r²SCAN predicts that Mg$_2$Pd$_2$In (Immm) has a shortest Pd–Pd distance of 2.65 Å, a first-neighbor distance r(Pd–In) of 2.67 Å and a first-neighbor distance r(Mg–Pd) of 2.73 Å.

r²SCAN predicts that BaCuSi$_2$P$_3$ (P2$_1$/m) has a static dielectric constant ε$_0$ of 15.4.

r2SCAN+rVV10 predicts that C$_{11}$H$_{19}$Cl$_4$N$_3$O$_2$Sn (P$\bar{1}$) has a distance to the convex hull of 178 meV per atom, a cohesive energy of 4.33 eV per atom, a density of 1.86 g/cc and a formation energy with SOC of -0.381 eV per atom.

PBEsol predicts that substitutional copper on the cobalt site (next to 4 Ge, 2 Pd and 6 Ti) in Ti$_2$CoPdGe$_2$ (Amm2) (1 in every 6 substituted) has a ΔE$_{sub}$ of 0.25 eV.

r2SCAN with HSE06 band edges gives a TaPt$_3$/AlGaN$_2$ (000$\bar{1}$) Schottky junction (remark: this method failed its lab check) a φ$_{Bn}$ of 2.24 eV and a φ$_{Bp}$ of 1.94 eV.

r²SCAN predicts that the 155Gd Mössbauer spectrum of Gd$_2$Re$_2$Si$_2$B (C2/m) has a δ(Gd) relative to the SmPd$_3$ source of 0.46 mm/s, a signed quadrupole coupling constant (QCC) of Gd of -1.06 mm/s, a principal EFG component V$_{zz}$ at the Gd site of -2.41 ×10²¹ V/m² and a quadrupole asymmetry parameter for gadolinium of 0.71.

r²SCAN predicts that ordered YIn$_{1.5}$Al$_{1.5}$ (Pmmm) has a formation energy per atom of -0.44 eV per atom.

HSE06 predicts that C$_{12}$H$_{11}$ClN$_2$O (P2$_1$) has a calculated electronic band gap of 4.21 eV.

r2SCAN + SOC gives electrons in SrTaAsO$_6$ (P312) a Seebeck coefficient at 900 K and a carrier concentration of 1e+18 cm⁻³ of -610 μV/K, a Seebeck coefficient at 900 K and a carrier concentration of 1e+19 cm⁻³ of -413 μV/K, a Seebeck coefficient at 900 K and a carrier concentration of 1e+20 cm⁻³ of -223 μV/K and a Seebeck coefficient at 900 K and a carrier concentration of 1e+21 cm⁻³ of -77 μV/K.

HSE06 predicts that CaFe$_2$O$_2$(PO$_4$)$_2$ (Fddd) has a calculated energy gap for one spin direction of 3.15 eV.

r2SCAN+U predicts that Co2ScSbO6 (R3) has a Pugh's ductility index (B/G) of 2.25, a P-wave velocity V$_P$ of 7.26 km s⁻¹, a v$_t$ of 3.84 km s⁻¹, a Debye velocity of 4.29 km s⁻¹, a Θ$_D$ of 572 K and an amorphous limit of the lattice thermal conductivity of 1.7 W m⁻¹ K⁻¹.

PBEsol predicts that ceria (CeO$_2$) (under biaxial strain of +1% in the (111) plane) has a strain energy of 1.758 meV per atom and a direction-averaged in-plane stress σ$_{ip}$ (positive for tension) of 2.403 GPa.

r²SCAN predicts that Pt$_7$Al (Fm$\bar{3}$m) (pressurized to 2 GPa) has an a of 7.819 Å, a density of 19.35 g/cc, an avg. NN distance r$_{NN}$ of 2.764 Å, a shortest bond length from Pt to its first coordination sphere of 2.764 Å, a distance from Pt to its farthest first-shell neighbor of 2.764 Å and a volumetric change of -0.761 %.

r²SCAN gives AgInSn (Cm) a density of states at the Fermi level with spin-orbit coupling of 0.29 per eV per atom.

r²SCAN gives AgHg2InSe2S2 (Cm) a softest optical mode frequency at q = 0 (negative if unstable) of 14.55 cm⁻¹.

LDA gives YNiAl$_4$Si$_2$ (R$\bar{3}$m) a density of states within about 0.2 eV of the Fermi energy of 0.245 states/eV per atom.